Calculated properties

Ti5S2 (C2/c, #15)
functional: r²SCAN
average atomic basin volume of titanium from Bader analysis: 13.6 Å^3
average atomic basin volume of sulfur from Bader analysis: 19.5 Å^3

NbIrCuAl (F-43m, #216)
functional: DFT-LDA
volume: 14.1 Å³/atom

Rb3MoN3 (Cmcm, #63)
functional: r2SCAN shifted to the HSE06 gap
refractive index for 589 nm light polarised parallel to the a-axis: 2.41
index of refraction for b-polarized light (589 nm): 2.33
refractive index along the c axis at 589 nm: 2.93

Ca3Al2P4 (C2/c, #15), holes
functional: HSE06 + spin-orbit coupling
thermopower at 900 K for a doping level of 1e+18 cm⁻³: 558 μV K⁻¹
thermopower at 900 K for a doping level of 1e+19 cm⁻³: 361 μV K⁻¹
thermopower at 900 K for a doping level of 1e+20 cm⁻³: 180 μV K⁻¹
thermopower at 900 K for a doping level of 1e+21 cm⁻³: 67 μV K⁻¹

SrNiOS (P4/nmm, #129), 300 K
functional: r²SCAN
median mean free path of heat-carrying phonons: 13 nm
κ-weighted median phonon speed: 3.2 km/s
median relaxation time of heat-carrying phonons: 4.6 ps

Gd2HfO5 (Pnma, #62)
functional: r²SCAN
electron mass parallel to the b-axis: 0.56 m0
c-axis electron effective mass: 0.60 m0
me*[100]: 0.67 m0

ZnGa2GeN4 (I-42m), (103) surface
functional: r²SCAN
surface energy σ: 2.39 J/m²

Rb2Li2ZrTe4 (C222, #21)
functional: r2SCAN+rVV10
CBM effective mass: 1.30 m0

Zn5S4Te (R3m)
functional: GGA-PBEsol
lowest zone-centre optic mode frequency (negative when imaginary): 35.29 cm^-1
phonon thermal conductivity κph in the plane normal to c at 300 K: 11.24 W/m·K

SrMgPd4Sb2 (R-3m)
functional: r²SCAN
lightness in the CIE L*a*b* color space: 79
a* value: -7
yellowness (b*): 17
C*ab: 19

a-(In2O3)0.802(SiO2)0.198
functional: r2SCAN+rVV10
remark: a learned potential made the glass; this method failed its lab check; its conductivities tend to be low
κAF(300 K): 0.720 W/m·K
coefficient of thermal diffusivity at 300 K: 0.298 mm²/s

BaCa3SbTe2Cl (Immm)
functional: mBEEF
ΔEf: -1.78 eV per atom

La2Fe2Si2C (C2/m, #12)
functional: r²SCAN
ΔEf: -0.51 eV per atom

Ca5IrAu2 (Pbam, #55)
functional: r²SCAN
ΔEf: -0.58 eV per atom

τ-Ni21B6Sb2
functional: r²SCAN
bare Drude plasma energy: 2.42 eV
−Re(ε)/Im(ε) at a wavelength of 633 nm: 0.24
absorptance averaged over the solar spectrum in the opaque limit: 41 %
visible transmittance T_vis at a film thickness of 10 nm: 30 %
average imaginary part of the interband relative permittivity (800–2500 nm): 44

Fe2ZrAl (Fm-3m, #225)
functional: r²SCAN
volume: 14.8 Å³/atom

blossite (copper pyrovanadate), 300 K
functional: r²SCAN
κ-weighted median phonon speed: 1.8 km/s

LuOBr (Pmmn), on the lattice of ScOBr
functional: rVV10
CBM effective mass: 0.50 m0

Sc2(SeO3)3 (P63/m), F on O's site, site 12i at 0.17 0.75 0.58
functional: r2SCAN with HSE06 band edges
no. of unpaired e⁻ (charge +1): 0.00
no. of unpaired e⁻ (charge 0): 1
no. of unpaired e⁻ (charge -1): 0.00

YBiTe (P4/nmm), spin-orbit: if heavy
functional: Ziman's formula (on r2SCAN's electron-phonon coupling, with PBEsol's spin-orbit correction)
temperature coefficient of the phonon-limited resistivity at 300 K (r2SCAN, with any spin-orbit correction): 0.342 % per K

TlZnRhF6 (Imma)
functional: r²SCAN
formation energy relative to the convex hull: 6 meV/atom
cohesive energy: 3.71 eV per atom
mass density: 5.80 g cm⁻³
formation energy with SOC: -2.102 eV per atom

MnNi2Zn2 (C2/m)
functional: r²SCAN
average atomic basin volume of manganese from Bader analysis: 11.1 Å^3
average atomic basin volume of nickel from Bader analysis: 12.7 Å^3
average atomic basin volume of zinc from Bader analysis: 12.1 Å^3

In2BiTe (R-3m)
functional: PBEsol + spin-orbit coupling
resistivity temperature coefficient α at 300 K: 0.34 % per K
77 K resistivity: 6.9 μΩ·cm
ρ_wire (8 nm, 300 K, best of three axes): 47 μΩ·cm
current-weighted electron mean free path at 300 K: 5.5 nm
Drude scattering time τ at 300 K: 5.1 fs
electronic contribution to the thermal conductivity at 300 K (Wiedemann–Franz law): 24 W/m·K

Sr3Mn2RuO9 (P-3m1, #164)
functional: r²SCAN
avg. spin mag. moment per Mn (own + induced): 3.31 Bohr magnetons
avg. spin mag. moment per Ru (own + induced): 2.64 Bohr magnetons